r2SCAN+rVV10 predicts that glassy C0.48B0.42H0.1 (ρ = 1.727 g/cm³) (remark: a learned potential made the glass; this method failed its lab check; its conductivities tend to be low) has a diffuson thermal conductivity (Allen-Feldman) at room temperature of 1.29 W/m-K and a thermal diffusivity coefficient at room temperature of 0.721 mm²/s.

r2SCAN+rVV10 predicts that glassy As0.25S0.75 (remark: a learned potential made the glass; this method failed its lab check; its conductivities tend to be low) has a diffuson thermal conductivity (Allen-Feldman) at room temperature of 0.153 W/m-K and a thermal diffusivity coefficient at room temperature of 0.113 mm²/s.